Calculated properties

r²SCAN+U run on InMnO6Te (Pc) finished: ∂Eg/∂p = 5.7 meV/GPa, calculated volume deformation potential of the band gap aV = -0.98 eV, calculated direct-gap volume deformation potential aV = -1.67 eV, slope of ln(magnetic moment) vs. ln(volume) = 0.21, bulk modulus under hydrostatic loading = 171 GPa
r²SCAN+U+rVV10 run on Mn3O8Ti (R-3m) finished: ∂Eg/∂p = -27.4 meV/GPa, calculated volume deformation potential of the band gap aV = 1.22 eV, calculated direct-gap volume deformation potential aV = 0.63 eV, slope of ln(magnetic moment) vs. ln(volume) = 0.10, bulk modulus under hydrostatic loading = 44.8 GPa
r²SCAN run on H6Na2Pt (Fm-3m) finished: ∂Eg/∂p = -72.0 meV/GPa, calculated volume deformation potential of the band gap aV = 1.86 eV, calculated direct-gap volume deformation potential aV = 0.43 eV, bulk modulus under hydrostatic loading = 25.9 GPa
r²SCAN run on orthorhombic AlF6Li3 finished: ∂Eg/∂p = 107 meV/GPa, calculated volume deformation potential of the band gap aV = -7.11 eV, calculated direct-gap volume deformation potential aV = -7.11 eV, bulk modulus under hydrostatic loading = 66.4 GPa
r²SCAN+U run on LiNiCoF6 (P42nm) finished: ∂Eg/∂p = -18.3 meV/GPa, calculated volume deformation potential of the band gap aV = 1.67 eV, calculated direct-gap volume deformation potential aV = 1.38 eV, slope of ln(magnetic moment) vs. ln(volume) = 0.05, bulk modulus under hydrostatic loading = 91.3 GPa
r²SCAN+U run on CoO8Sr4Ta (Cmmm) finished: ∂Eg/∂p = 34.0 meV/GPa, calculated volume deformation potential of the band gap aV = -4.80 eV, calculated direct-gap volume deformation potential aV = -4.80 eV, bulk modulus under hydrostatic loading = 141 GPa
r²SCAN+U run on O6SbScV (C2/c) finished: ∂Eg/∂p = -6.5 meV/GPa, calculated volume deformation potential of the band gap aV = 1.11 eV, calculated direct-gap volume deformation potential aV = 0.89 eV, slope of ln(magnetic moment) vs. ln(volume) = 0.38, bulk modulus under hydrostatic loading = 171 GPa
r²SCAN+U run on Mo4Ni4O19 (P1) finished: ∂Eg/∂p = -25.4 meV/GPa, calculated volume deformation potential of the band gap aV = 1.23 eV, calculated direct-gap volume deformation potential aV = 1.22 eV, slope of ln(magnetic moment) vs. ln(volume) = 0.04, bulk modulus under hydrostatic loading = 48.6 GPa
r²SCAN run on Ag2S3Si (P2_1/c) finished: ∂Eg/∂p = 20.3 meV/GPa, calculated volume deformation potential of the band gap aV = -0.84 eV, calculated direct-gap volume deformation potential aV = -0.78 eV, bulk modulus under hydrostatic loading = 41.2 GPa
r²SCAN run on Hf2MgNa2S6 (C2/m) finished: ∂Eg/∂p = -50.8 meV/GPa, calculated volume deformation potential of the band gap aV = 2.12 eV, calculated direct-gap volume deformation potential aV = 1.51 eV, bulk modulus under hydrostatic loading = 41.7 GPa
r²SCAN+U run on AlNiO4Sc (Imma) finished: ∂Eg/∂p = 4.9 meV/GPa, calculated volume deformation potential of the band gap aV = -0.99 eV, calculated direct-gap volume deformation potential aV = -1.01 eV, slope of ln(magnetic moment) vs. ln(volume) = 0.01, bulk modulus under hydrostatic loading = 201 GPa
r²SCAN run on CdGe2Na2S6 (Cc) finished: ∂Eg/∂p = 43.9 meV/GPa, calculated volume deformation potential of the band gap aV = -1.11 eV, calculated direct-gap volume deformation potential aV = -1.11 eV, bulk modulus under hydrostatic loading = 25.2 GPa
r²SCAN+U run on O7Si2V2 (P-1) finished: ∂Eg/∂p = -12.0 meV/GPa, calculated volume deformation potential of the band gap aV = 2.06 eV, calculated direct-gap volume deformation potential aV = 2.02 eV, slope of ln(magnetic moment) vs. ln(volume) = 0.24, bulk modulus under hydrostatic loading = 171 GPa
r²SCAN+U run on CrGaO6V2 (R3) finished: ∂Eg/∂p = -7.8 meV/GPa, calculated volume deformation potential of the band gap aV = 1.77 eV, calculated direct-gap volume deformation potential aV = 1.75 eV, slope of ln(magnetic moment) vs. ln(volume) = 0.25, bulk modulus under hydrostatic loading = 228 GPa
r²SCAN+rVV10 run on Br13Cu4Rb3Tm2 (Pn-3) (remark: 4f levels left out) finished: ∂Eg/∂p = 124 meV/GPa, calculated volume deformation potential of the band gap aV = -3.28 eV, calculated direct-gap volume deformation potential aV = -3.28 eV, bulk modulus under hydrostatic loading = 26.4 GPa
r²SCAN+rVV10 run on FRhS (P3m1) finished: ∂Eg/∂p = -66.0 meV/GPa, calculated volume deformation potential of the band gap aV = 2.84 eV, calculated direct-gap volume deformation potential aV = 0.83 eV, bulk modulus under hydrostatic loading = 43.0 GPa